DFT results

Sr2HfTiO6 (P4/mmm) was studied in SevenNet-l3i5 (machine-learned potential), where its unit cell volume equals 132.9 Å³, its number of formula units Z equals 1 and its volume per atom equals 13.29 Å³.
Within DFT (r2SCAN), CsScS2 (cesium scandium sulfide) (P6_3/mmc) is found to have a volume of the conventional unit cell (8 atoms) of 207.1 Å³.